We ran GFN1-xTB (tight binding) on Cu (Fm-3m) and found that its conventional cell volume is 55.90 Å³, its number of atoms in the cell is 4 and its volume per atom is 13.97 Å³.
We ran r2SCAN meta-GGA on BaAg2Zn2 (#139) and found that its unit cell volume is 231.4 Å³ and its number of formula units Z is 2.
When MgNi2AuN (P4/mmm) is calculated with DFT (PBEsol), the volume of the unit cell is 59.32 Å³ and the number of formula units Z is 1.
When Li8SnSiO8 (Amm2) is calculated with PET-OMAD-S+D3(BJ) (machine-learned potential), the volume of the unit cell is 337.3 Å³ and the number of atoms in the cell is 36.
When Ba2Mg4Zn3Ga (#115) is calculated with r2SCAN meta-GGA, the unit cell volume (Z = 1) is 263.2 Å³.
We ran r2SCAN+rVV10 on CsK2Pb2Br7 (#44) and found that its cell volume V is 918.5 Å³, its number of formula units Z is 2 and its volume per atom is 38.27 Å³.
We ran DFT (PBEsol) on CuAu (#221) and found that its unit-cell volume is 28.77 Å³ and its number of formula units Z is 1.
When C8H6Te2 (P21/c) is calculated with CHGNet 0.3.0+D3(BJ) (machine-learned potential), the volume of the unit cell is 417.3 Å³, the number of formula units Z is 2 and the volume per atom is 13.04 Å³.
We ran r2SCAN meta-GGA on In6NP4As (P3m1) and found that its unit-cell volume is 292.8 Å³ and its number of atoms in the cell is 12.
When BSb3N (#150) is calculated with r2SCAN meta-GGA, the cell volume V is 357.3 Å³ and the number of atoms in the cell is 15.
When KLiTe (#129) is calculated with PET-OMAD-S (machine-learned potential), the volume of the conventional unit cell is 174.1 Å³ and the number of atoms in the cell is 6.
We ran r2SCANh on Mg4Zn2S3Te3 (#156) and found that its unit cell volume is 314.9 Å³ and its number of formula units Z is 1.
We ran PET-MAD-S 1.6 (machine-learned potential) on Bi3Sb2Te (P-3m1) and found that its cell volume is 194.3 Å³ and its number of atoms in the cell is 6.
When Ga3SbO7 (R3c) is calculated with r2SCAN meta-GGA, the unit-cell volume (hexagonal axes) is 758.3 Å³, the number of atoms in the cell is 66 and the volume per atom is 11.49 Å³.
We ran PBE+U on CrTa2VO8 (#65) and found that its cell volume is 273.8 Å³, its number of formula units Z is 2 and its volume per atom is 11.41 Å³.
We ran DFT (PBEsol) on CuVTeSe (#25) and found that its cell volume (Z = 1) is 94.27 Å³.